Q: What does r2SCAN+rVV10 with HSE06 band edges give for ZrSSe on WSSe?
A: The conduction band offset Ec(ZrSSe) − Ec(WSSe) is -1.57 eV.

Q: What does r2SCAN+rVV10 with HSE06 band edges give for a vertical WSTe/MoSeS heterostructure of monolayers (remark: unreliable, as it has next to no gap)?
A: The conduction band offset Ec(WSTe) − Ec(MoSeS) is 1.14 eV.